Simulation summary

We ran r2SCAN on C3ReTh2 (Immm) and found that its formation energy is -0.28 eV/atom. When rutile TiO2 (P42/mnm) is calculated with LDA (remark: doubtful: it includes the strain energy of another functional's geometry), the formation energy is -3.45 eV/atom. As measured, TiO2 (P42/mnm) has a formation enthalpy of -944 kJ/mol, or -3.261 eV/atom (rutile, 298 K). When CuBe2BS4 (I-4) is calculated with PBE, the formation energy is -0.67 eV/atom. We ran r2SCAN+rVV10 on CaZnF4 (I41/a) and found that its formation energy is -3.44 eV/atom. When SrCaZn4N4 (P-3m1) is calculated with r2SCAN, the formation energy is -0.48 eV/atom. When ZrSeI2 (C2/m) is calculated with PBE, the formation energy is -0.92 eV/atom. We ran r2SCAN on LaNaRb2Sb2 (P-4m2) and found that its formation energy is -0.87 eV/atom. When BaCs2F6Sn (R3) is calculated with r2SCAN, the formation energy is -3.09 eV/atom. When InNbS2 (R3m) is calculated with r2SCAN, the formation energy is -1.01 eV/atom. We ran r2SCAN on olivine-type Mg2S4Si and found that its formation energy is -1.33 eV/atom. When F2O2U (R-3m) is calculated with r2SCAN, the formation energy is -3.47 eV/atom. In the lab, it shows a formation enthalpy of -1653.5 kJ/mol (single crystal, 298.15 K, solution calorimetry). We ran r2SCAN+rVV10 on O2PbSn (P4/nmm) and found that its formation energy is -1.34 eV/atom.